Calculated properties

HSE06 predicts that CuRu4Mo [#97] (at the lattice parameters of MoCo4Cu) has a density of states within about 0.2 eV of the Fermi level of 0.735 states/eV per atom.

r²SCAN+U+rVV10 gives Cs2AgFeCl6 [Fm-3m] a mean spins with what they induce (Fe) of 5 μB.

r2SCAN predicts that Sc3Zr5 [Pmm2] has a states at the Fermi level of 0.80 per eV per atom.

r2SCAN predicts that BeGeN2 [#122] has an elastic constant (C11) of 337 GPa, an elastic constant (C12) of 141 GPa, an elastic constant (C13) of 141 GPa, an elastic constant (C33) of 361 GPa, an elastic constant (C44) of 207 GPa and an elastic constant (C66) of 204 GPa.

r2SCAN predicts that RuAuZn2 [P4/mmm] has an electrons per atom (filled shells, Ru 4d) of 7.9, a band centre from the Fermi level (filled shells, Ru 4d) of -1.71 eV, an electrons per atom (filled shells, Au 5d) of 9.8, a band centre from the Fermi level (filled shells, Au 5d) of -5.01 eV, an electrons per atom (filled shells, Zn 3d) of 10 and a band centre from the Fermi level (filled shells, Zn 3d) of -7.22 eV.

r²SCAN+U gives MoNaF4 [#14] a volume of 14.0 Å³ per atom.

r2SCAN predicts that Au6MnHf [#12] has a resistivity times mean free path along worst axis of 20.7 ×10⁻¹⁶ Ω m² and a spin polarisation of current of 9 %.

r2SCAN gives Ca4PuS5 [I4/mmm] a mean Bader charge (Ca) of 1.51 e, a mean Bader charge (Pu) of 1.52 e and a mean Bader charge (S) of -1.51 e.

HSE06 gives the (010) face of GaIn2P2Sb [#44] (18.8 Å thick film) a surface electron affinity of 3.69 eV.

r2SCAN gives Ga3PtRu2Sc3 [#189] an interband ε2 (0.5 eV) of 70, an interband ε2 (0.75 eV) of 82, an interband ε2 (1 eV) of 48, an interband ε2 (1.25 eV) of 29, an interband ε2 (1.5 eV) of 16 and an interband ε2 (2 eV) of 14.

SevenNet-l3i5+D3(BJ) (machine-learned potential) predicts that GdTeF [P4/nmm] has a volume of 21.2 Å³ per atom.

PBEsol predicts that ZnPd2Ta [#123] has a resistivity times mean free path, ρλ (in the basal plane) of 8.973 10⁻¹⁶ Ω m², a resistivity times mean free path, ρλ (along c) of 10.66 10⁻¹⁶ Ω m², a Poisson's ratio (Hill average) of 0.317, a longitudinal speed of sound in a polycrystal of 4.833 km/s, a transverse speed of sound in a polycrystal of 2.502 km/s and an elastic Debye temperature of 340.1 K.